Calculated properties

Q: What does HISS give for the (11-20) facet of barium thorium antimonide (BaThSb2) (space group R-3m) (9.2 Å slab)?
A: The theoretical band-gap energy is 0.90 eV.

Task: estimate the r²SCAN result for the (111) facet of lanthanum rhodium palladium germanide (LaRhPdGe2) (space group P4/nmm).
Answer: surface formation energy 1.29 J m⁻²

Task: estimate the r²SCAN+rVV10 result for palladium chromium oxide (Pd2CrO6) (space group P-1).
Answer: bulk modulus B0 82 GPa

Task: estimate the DFT-LDA result for Cs2TiF2I4 (space group C2/m) (remark: doubtful).
Answer: conduction-band effective mass 1.18 m_0

Q: What does r²SCAN+rVV10 give for barium silver antimonide (BaAg3Sb2) (space group C2/m)?
A: The magnetization M is 0.00 μB per atom.

Q: What does r²SCAN give for hexagonal Sc3In (space group P63/mmc)?
A: The width of the hyperbolic frequency range is 0.00 eV and the average interband ε₂ between 800 and 2500 nm is 29.

Task: estimate the r²SCAN result for strontium platinum oxide (Sr2Pt3O8) (space group C2/m).
Answer: energy above the convex hull 0.0 meV/atom, cohesive energy per atom 4.83 eV/atom, volumetric mass density 8.02 g/cm^3 and E_form (SOC) -1.516 eV/atom

Q: What does r²SCAN+rVV10 give for I4/mmm BaO2(001) on F-43m GaN(110)?
A: The ideal work of separation is 0.690 J m⁻², the d_min (film–substrate) is 1.94 angstrom and the interface dipole barrier is -1.79 eV.

Q: What does r²SCAN give for the Li-Zr-Pt-Al compound LiZrPtAl (space group F-43m)?
A: The volume per atom is 15.9 Å3/atom.

Q: What does GGA-PBEsol give for the Hf-Ag-Ga compound Hf2AgGa (space group Fm-3m)?
A: The theoretical band-gap energy is 0.00 eV.

Task: estimate the r²SCAN result for the La-Ir compound La2Ir (space group P42/mnm).
Answer: ρ × λ (worst axis) 28.1 ×10⁻¹⁶ Ω m²

Task: estimate the r²SCAN result for a self-trapped electron in pyrochlore Bi2Pt2O7.
Answer: trapping energy E_trap 0.11 eV, energy level below the conduction band minimum 0.53 eV and distortion energy E_dist 0.42 eV

Task: estimate the PET-OMAD-S (machine-learned potential) result for LaAlSeS (space group Pm) ((001) biaxial strain, ε∥ = +1.6%, ε⊥ = 0).
Answer: lowest optical phonon frequency at Γ (imaginary shown as negative) 92.72 cm-1

Q: What does HSE give for Ru4H3BC12O12 (space group Cm)?
A: The theoretical smallest direct band-gap energy Eg,dir is 3.58 eV and the theoretical Eg^SOC is 3.53 eV.

Q: What does PET-OMAD-S (machine-learned potential) give for ordered Rb0.75K0.25InSbH (space group R3m)?
A: The heat of formation is -0.28 eV/atom.

Task: estimate the r²SCAN+rVV10 with HSE06 band edges result for K_i in cubic CsK2Sb (growth conditions most conducive to defect formation).
Answer: formation energy at the VBM for charge state +1 1.04 eV and formation energy at the VBM for charge state 0 2.80 eV

Q: What does r²SCAN give for gold gallium telluride (AuGaTe2) (space group I-42d) (constrained to the AuInTe2 lattice)?
A: The lowest optical phonon frequency at Γ (imaginary shown as negative) is 16.88 cm-1.

Task: estimate the r²SCAN+U result for lanthanum cobalt technetium oxide (LaCoTcO6) (space group P312).
Answer: heat of formation -2.13 eV/atom

Q: What does r²SCAN+rVV10 with HSE06 band edges give for Fe_Sc in scandium telluride (Sc2Te3) (space group Fddd) (16g (0.12, 0.12, 0.04), in the defect's most favourable growth limit)?
A: The formation energy for EF in the middle of the band gap is 0.74 eV.

Q: What does r²SCAN+rVV10 give for silver tin telluride (Ag2Sn3Te4) (space group C2/m)?
A: The barycentre of the filled part of the Te 5s band referenced to the valence band edge Ev is -11.45 eV, the number of 5p electrons per tellurium atom in filled states is 4.4 and the barycentre of the filled part of the Te 5p band referenced to the valence band edge Ev is -2.88 eV.

Q: What does r²SCAN give for the Ni-Rh-Bi compound Ni2RhBi4 (space group C2/m)?
A: The avg. Bader vol. (Ni) is 14.5 Å³, the avg. Bader vol. (Rh) is 19.0 Å³ and the avg. Bader vol. (Bi) is 26.8 Å³.

Q: What does r²SCAN give for SrCaAu4Sn2 (space group R-3m)?
A: The color coordinate L* is 88, the color coordinate a* is -2, the b* (CIELAB color) is 13 and the CIE 1976 a,b chroma is 13.

Q: What does r²SCAN give for gold rhodium fluoride (AuRhF5) (space group C2/c)?
A: The energy above the convex hull is 99 meV/atom, the cohesive energy per atom is 3.27 eV/atom, the volumetric mass density is 6.22 g/cm^3 and the E_form (SOC) is -1.384 eV/atom.

Q: What does dielectric-dependent PBE0 give for a B2Ca2O5/4H-SiC gate stack (remark: a learned potential made the glass)?
A: The theoretical energy gap of the insulator is 7.248 eV.

Task: estimate the r²SCAN result for PdPtZn (space group I4mm).
Answer: DOS at the Fermi level 0.35 per eV per atom

Task: estimate the r²SCAN+U result for calcium nickel manganese oxide (Ca3NiMnO6) (space group R-3c).
Answer: Weiss temperature θW -64 K

Q: What does r²SCAN+rVV10 give for thallium strontium iodide (TlSrI3) (space group Cmcm)?
A: The avg. Bader vol. (Tl) is 33.3 Å³, the avg. Bader vol. (Sr) is 20.3 Å³ and the avg. Bader vol. (I) is 52.3 Å³.

Task: estimate the r²SCAN+rVV10 result for Fm-3m CaF2(111) on I41/a CaMoO4(101), fit 2.
Answer: ideal work of separation 0.650 J m⁻², d_min (film–substrate) 2.27 angstrom and interface dipole barrier 0.459 eV

Q: What does r²SCAN+rVV10 give for La4BiTe2S (space group P2/m)?
A: The avg. Bader vol. (La) is 24.6 Å³, the avg. Bader vol. (Bi) is 43.6 Å³, the avg. Bader vol. (Te) is 43.0 Å³ and the avg. Bader vol. (S) is 30.7 Å³.

Task: estimate the r²SCAN result for the Ta-Pd-Au compound TaPd5Au2 (space group I4/mmm) (remark: metallic, and in good metals electrons carry most of the heat).
Answer: ratio of bulk modulus to shear modulus 3.24, longitudinal sound velocity 4.23 km s⁻¹, speed of sound (transverse waves) 1.98 km s⁻¹, average elastic wave velocity vm 2.23 km s⁻¹, ΘD 264 K and minimum lattice thermal conductivity 0.72 W/(m·K)

Task: estimate the GGA-PBEsol result for ordered Cs0.75Rb0.25Br0.75I0.25 (space group Amm2).
Answer: volume per atom 47.1 Å3/atom

Task: estimate the r²SCAN result for the Ba-Au compound Ba3Au4 (space group R-3).
Answer: avg. Bader vol. (Ba) 26.9 Å³ and avg. Bader vol. (Au) 33.6 Å³